{"compound": "wurtzite-stannite Cu2ZnSiS4", "method": "r2SCAN", "maximum e33 over all directions [C/m2]": 0.21, "maximum longitudinal piezoelectric strain coefficient [pC/N]": 1.8, "maximum shear piezoelectric coefficient d [pC/N]": 2.7, "magnitude of the piezoelectric charge constant under hydrostatic pressure [pC/N]": 0.3, "piezoelectric voltage constant g33 maximized over crystal orientation [mV m/N]": 21.7, "maximum piezoelectric coupling k² for the thickness mode [%]": 0.3}
{"compound": "tetragonal MgCd2ZnSe4", "space_group": "I-4", "method": "r2SCAN+rVV10 and r2SCAN", "maximum e33 over all directions [C/m2]": 0.23, "maximum longitudinal piezoelectric strain coefficient [pC/N]": 4.5, "maximum shear piezoelectric coefficient d [pC/N]": 7.9, "magnitude of the piezoelectric charge constant under hydrostatic pressure [pC/N]": 0.0, "piezoelectric voltage constant g33 maximized over crystal orientation [mV m/N]": 55.9, "maximum piezoelectric coupling k² for the thickness mode [%]": 0.7}
{"compound": "Cu2O3", "space_group": "Fdd2", "method": "r2SCAN", "maximum e33 over all directions [C/m2]": 0.29, "maximum longitudinal piezoelectric strain coefficient [pC/N]": 3.6, "maximum shear piezoelectric coefficient d [pC/N]": 5.3, "magnitude of the piezoelectric charge constant under hydrostatic pressure [pC/N]": 0.5, "piezoelectric voltage constant g33 maximized over crystal orientation [mV m/N]": 33.2, "maximum piezoelectric coupling k² for the thickness mode [%]": 0.4}
{"compound": "orthorhombic Y2WO6", "space_group": "P212121", "method": "r2SCAN", "maximum e33 over all directions [C/m2]": 0.29, "maximum longitudinal piezoelectric strain coefficient [pC/N]": 2.3, "maximum shear piezoelectric coefficient d [pC/N]": 10.7, "magnitude of the piezoelectric charge constant under hydrostatic pressure [pC/N]": 0.0, "piezoelectric voltage constant g33 maximized over crystal orientation [mV m/N]": 14.3, "maximum piezoelectric coupling k² for the thickness mode [%]": 0.2}
{"compound": "monoclinic LaScGe2O7", "space_group": "C2", "method": "r2SCAN", "maximum e33 over all directions [C/m2]": 1.07, "maximum longitudinal piezoelectric strain coefficient [pC/N]": 12.3, "maximum shear piezoelectric coefficient d [pC/N]": 27.1, "magnitude of the piezoelectric charge constant under hydrostatic pressure [pC/N]": 4.4, "piezoelectric voltage constant g33 maximized over crystal orientation [mV m/N]": 95.5, "maximum piezoelectric coupling k² for the thickness mode [%]": 5.7}
{"compound": "V6O5F19", "space_group": "Cm", "method": "r2SCAN+U+rVV10 and HSE06", "maximum e33 over all directions [C/m2]": 3.25, "maximum longitudinal piezoelectric strain coefficient [pC/N]": 38.1, "maximum shear piezoelectric coefficient d [pC/N]": 63.7, "magnitude of the piezoelectric charge constant under hydrostatic pressure [pC/N]": 17.7, "piezoelectric voltage constant g33 maximized over crystal orientation [mV m/N]": 299, "maximum piezoelectric coupling k² for the thickness mode [%]": 48.6}
{"compound": "triclinic BiScS2", "space_group": "P1", "method": "r2SCAN+rVV10 and r2SCAN", "maximum e33 over all directions [C/m2]": 1.69, "magnitude of the piezoelectric charge constant under hydrostatic pressure [pC/N]": 16.4, "maximum piezoelectric coupling k² for the thickness mode [%]": 10.8, "highest thickness-shear piezoelectric coupling K² [%]": 16.7, "highest e31,f under substrate clamping [C/m2]": 0.92, "(e31,f²/ε)_max [GPa]": 3.9}
{"compound": "rhombohedral BaSrTeS", "space_group": "R3m", "method": "r2SCAN+rVV10 and r2SCAN", "maximum e33 over all directions [C/m2]": 0.14, "maximum longitudinal piezoelectric strain coefficient [pC/N]": 1.9, "maximum shear piezoelectric coefficient d [pC/N]": 3.1, "magnitude of the piezoelectric charge constant under hydrostatic pressure [pC/N]": 1.2, "piezoelectric voltage constant g33 maximized over crystal orientation [mV m/N]": 18.5, "maximum piezoelectric coupling k² for the thickness mode [%]": 0.2}